Calculated properties

When InScN2 (Pmma, No. 51) is calculated with r2SCAN, the cell volume V (16 atoms) is 192.1 Å³. We ran r2SCAN on NiAgCu2Al6 (Cm) and found that its cell volume V is 300.0 Å³ and its number of atoms in the cell is 20. When Cu3MnAs2 (P4mm, No. 99) is calculated with r2SCAN, the cell volume V is 87.78 Å³ and the number of formula units Z is 1. When ScLuYb6O2 (Fm-3m, No. 225) is calculated with PBEsol, the cell volume V is 889.4 Å³, the number of atoms in the cell is 40 and the volume per atom is 22.24 Å³. When Al4Nb2Zr (I4/mmm, No. 139) is calculated with r2SCAN, the cell volume V is 245.8 Å³, the number of formula units Z is 2 and the volume per atom is 17.56 Å³. We ran r2SCAN on Au3Ni (P4/mmm, No. 123) and found that its cell volume V is 62.88 Å³, its number of atoms in the cell is 4 and its volume per atom is 15.72 Å³. We ran EAM (force field) on Cu2PtPd5 (I4/mmm, No. 139) and found that its cell volume V (Z = 2) is 223.5 Å³. When CoNa2O3 (Cmcm, No. 63) is calculated with r2SCAN, the cell volume V is 285.1 Å³ and the number of formula units Z is 4. When Ba2PuO6H (P1, No. 1) is calculated with r²SCAN+U, the cell volume V is 160.8 Å³ and the number of atoms in the cell is 10. We ran r2SCAN on chalcopyrite BeSiN2 (I-42d, No. 122) and found that its cell volume V is 133.1 Å³ and its number of atoms in the cell is 16. We ran MACE-MPA-0 (machine-learned potential) on CoMnTiGe (F-43m, No. 216) and found that its cell volume V is 199.9 Å³ and its number of atoms in the cell is 16. When Na4Ti3V2O12 (P-3) is calculated with PBE+U, the cell volume V (21 atoms) is 240.4 Å³. We ran PBEsol on Na2GeO3 (Cmc2_1, No. 36) and found that its cell volume V is 333.3 Å³ and its number of formula units Z is 4. When IrPtAl2 (P4/mmm) is calculated with PBEsol, the cell volume V is 55.57 Å³ and the number of atoms in the cell is 4. We ran r2SCAN on Ni2YGeP (I4mm, No. 107) and found that its cell volume V (10 atoms) is 148.7 Å³. We ran SevenNet-0 (machine-learned potential) on HfZrMo6N8 (Fmmm) and found that its cell volume V is 682.0 Å³, its number of formula units Z is 4 and its volume per atom is 10.66 Å³. We ran AM05 on TcCsF6 (Fm-3m, No. 225) and found that its cell volume V is 933.2 Å³ and its number of atoms in the cell is 32. We ran r2SCAN on Cr2Ta2C3 (C2/m) and found that its cell volume V is 152.4 Å³ and its number of atoms in the cell is 14. We ran r²SCAN+rVV10 on SnHgK2Sb2 (P3m1, No. 156) and found that its cell volume V is 212.1 Å³, its number of atoms in the cell is 6 and its volume per atom is 35.35 Å³. We ran PET-OMAD-S (machine-learned potential) on CdSiP2 (I-42d) and found that its cell volume V is 334.7 Å³ and its number of atoms in the cell is 16. We ran PET-OMat-S (machine-learned potential) on RbN2 (I4/mmm, No. 139) and found that its cell volume V (Z = 2) is 138.1 Å³. When Au2CaSi2 (I4/mmm, No. 139) is calculated with PET-MAD-S 1.6 (machine-learned potential), the cell volume V (Z = 2) is 189.7 Å³ and the volume per atom is 18.97 Å³. When CrTlS2 (P2_1/m, No. 11) is calculated with r2SCAN, the cell volume V (Z = 2) is 172.2 Å³ and the volume per atom is 21.52 Å³. We ran r2SCAN on In5RhCe (P4/mmm, No. 123) and found that its cell volume V (7 atoms) is 165.3 Å³.